Simulation summary

* Fe(H2PO4)2·2H2O (space group P2_1/c): HSE06 hybrid DFT electronic part of the relative permittivity (ε_el) 2.45, index of refraction 1.56, birefringence 0.070, reflectance in the transparent region below the gap 0.048, electronic polarisability 14.6 Å³ per formula unit
* La3Mo4O16F (space group P-1): r2SCAN meta-GGA electronic part of the relative permittivity (ε_el) 3.65, lattice contribution to the static dielectric constant 9.17, index of refraction 1.91, birefringence 0.089, reflectance in the transparent region below the gap 0.098, electronic polarisability 41.6 Å³ per formula unit
* K3BAs2 (space group C2/c): r2SCAN and r2SCAN+rVV10 electronic part of the relative permittivity (ε_el) 4.34, lattice contribution to the static dielectric constant 3.91, index of refraction 2.08, birefringence 0.534, reflectance in the transparent region below the gap 0.123, electronic polarisability 22.8 Å³ per formula unit
* BOS (space group P1): r2SCAN and r2SCAN+rVV10 electronic part of the relative permittivity (ε_el) 4.05, lattice contribution to the static dielectric constant 0.76, index of refraction 2.01, birefringence 0.842, reflectance in the transparent region below the gap 0.113, electronic polarisability 5.30 Å³ per formula unit
* lithium peroxide (space group Immm): HSE06 hybrid DFT electronic part of the relative permittivity (ε_el) 2.55, index of refraction 1.60, birefringence 0.230, reflectance in the transparent region below the gap 0.053, electronic polarisability 2.74 Å³ per formula unit
* La3CuSnS7 (space group P6_3): r2SCAN meta-GGA electronic part of the relative permittivity (ε_el) 6.78, lattice contribution to the static dielectric constant 9.55, index of refraction 2.60, birefringence 0.051, reflectance in the transparent region below the gap 0.198, electronic polarisability 44.6 Å³ per formula unit
* rhombohedral Ca3SiO5 (space group R3m): PBE0 electronic part of the relative permittivity (ε_el) 2.89, wavenumber of the lowest optical phonon at the Γ point 76 cm⁻¹, highest Γ-point phonon frequency including LO–TO splitting 1003 cm⁻¹
* orthorhombic CsAgCl2: r2SCAN and r2SCAN+rVV10 electronic part of the relative permittivity (ε_el) 3.18, lattice contribution to the static dielectric constant 4.23, index of refraction 1.78, birefringence 0.028, reflectance in the transparent region below the gap 0.079, electronic polarisability 11.6 Å³ per formula unit